{"formula": "ZrW2 contact on O-terminated diamond(111)", "xc": "r2SCAN with HSE06 band edges", "remark": "this method failed its lab check", "n-type SBH [eV]": 3.54, "p-type SBH [eV]": 1.76}
{"formula": "In(101) [I4/mmm]/Sr3Ti2O7(001) [I4/mmm] stack", "xc": "r2SCAN+rVV10 with HSE06 band edges", "remark": "this method failed a lab check: a barrier's change between two metals on one substrate", "n-type SBH [eV]": 0.425, "p-type SBH [eV]": 3.03}
{"formula": "amorphous Si2Y2O7/InP insulator-semiconductor interface", "xc": "r2SCAN with hybrid band edges, after melting in r2SCAN", "remark": "this method failed its lab check", "electron barrier from InP into Si2Y2O7 [eV]": 2.939, "hole barrier from InP into Si2Y2O7 [eV]": 3.028}
{"formula": "TiGe2 contact on In2AsP(001)", "xc": "r2SCAN with HSE06 band edges", "remark": "this method failed a lab check: a barrier's change between two contacts on one III–V crystal; this method failed a lab check: a barrier's change between two nitrides or other such compounds on Si or Ge", "n-type SBH [eV]": 0.00, "p-type SBH [eV]": 0.75}
{"formula": "Im-3m W(110) on P-4m2 AlInP2(112) [zincblende (110)]", "xc": "r2SCAN+rVV10 with HSE06 band edges", "remark": "this method failed a lab check: a barrier's change between two metals on one substrate", "n-type SBH [eV]": 1.22, "p-type SBH [eV]": 0.971}
{"formula": "I41/amd YSi2(001) on F-43m GaP(110)", "xc": "r2SCAN+rVV10 with HSE06 band edges", "remark": "this method failed a lab check: a barrier's change between two metals on one substrate", "n-type SBH [eV]": 1.33, "p-type SBH [eV]": 0.88}
{"formula": "interfacial indium impurity on silicon lattice sites, MoSi2(110) on Si(111)", "case": "1.95×10¹⁴ cm⁻²", "xc": "hybrid DFT (HSE06)", "remark": "an idealized interface; the same calculation in r2SCAN failed its lab check", "n-type Schottky barrier Φ_Bn [eV]": 0.50, "p-type Schottky barrier height [eV]": 0.65}
{"formula": "I4/mcm Ta2Si(112) on Pnma Ca2Ge(100)", "xc": "r2SCAN+rVV10 with HSE06 band edges", "remark": "this method failed a lab check: a barrier's change between two metals on one substrate", "n-type SBH [eV]": 0.36, "p-type SBH [eV]": 0.34}
{"formula": "Pd(100) [Fm-3m]/ZnSe2(100) [Pa-3] stack", "xc": "r2SCAN+rVV10 with HSE06 band edges", "remark": "this method failed a lab check: a barrier's change between two metals on one substrate", "n-type SBH [eV]": 1.53, "p-type SBH [eV]": 0.12}
{"formula": "TiB(001) [Pnma]/Tl2O(0001) [R-3m] stack", "xc": "r2SCAN+rVV10 with HSE06 band edges", "remark": "this method failed a lab check: a barrier's change between two metals on one substrate", "n-type SBH [eV]": -0.28, "p-type SBH [eV]": 1.24}
{"formula": "single-layer WSe2 contacted by ZrSiSe", "xc": "r2SCAN+rVV10 with HSE06 band edges", "remark": "this method failed a lab check: a barrier's change between two contacts, against spectra", "n-type SBH [eV]": 1.48, "p-type SBH [eV]": 0.269}
{"formula": "Hf5Ge3 contact on ZnO(10-10)", "xc": "r2SCAN with HSE06 band edges", "remark": "this method failed its lab check", "n-type SBH [eV]": -0.22, "p-type SBH [eV]": 2.71}